{"compound": "Mo2S2Se4W", "space_group": "P3m1, no. 156", "method": "r2SCAN+D4", "unit-cell volume (Z = 1) [Å³]": 179.0}
{"compound": "La2Si2TiZr", "space_group": "P-4m2, no. 115", "method": "r2SCAN meta-GGA", "unit-cell volume [Å³]": 143.7, "number of formula units Z": 1, "volume per atom [Å³]": 23.95}
{"compound": "Co2PdTi5Zr2", "space_group": "P4/mbm, no. 127", "method": "r2SCAN meta-GGA", "unit-cell volume (Z = 2) [Å³]": 332.8}
{"compound": "ordered PbSnS1.5Se0.5", "space_group": "Cm, no. 8", "method": "r2SCAN meta-GGA", "unit-cell volume [Å³]": 428.2, "number of atoms in the cell": 16}
{"compound": "O3SiZn", "space_group": "Amm2, no. 38", "method": "SevenNet-0+D3(BJ) (machine-learned potential)", "unit-cell volume (Z = 2) [Å³]": 130.5}
{"compound": "Ge2S5", "space_group": "C2/m, no. 12", "method": "PET-OMat-S (machine-learned potential)", "unit-cell volume [Å³]": 350.4, "number of formula units Z": 2}
{"compound": "IPW", "space_group": "P-6m2, no. 187", "method": "PBE+D3(BJ)", "unit-cell volume [Å³]": 117.2, "number of formula units Z": 2}
{"compound": "chalcopyrite As2SiZn", "method": "GGA-PBEsol", "unit-cell volume (Z = 4) [Å³]": 342.0}
{"compound": "zinc-blende CdS", "method": "PET-MAD-S 1.6 (machine-learned potential)", "unit-cell volume [Å³]": 203.0, "number of formula units Z": 4}
{"compound": "AgW3", "space_group": "Immm, no. 71", "method": "GGA-PBEsol", "unit-cell volume [Å³]": 127.4, "number of formula units Z": 2}
{"compound": "Cu2Mg2(PO4)2(OH)2·5H2O", "space_group": "C2/c", "method": "r2SCAN+rVV10", "unit-cell volume [Å³]": 1142, "number of atoms in the cell": 132, "volume per atom [Å³]": 8.650}
{"compound": "Cu2Ni", "space_group": "Immm, no. 71", "method": "PET-OMAD-S (machine-learned potential)", "unit-cell volume [Å³]": 65.53, "number of formula units Z": 2}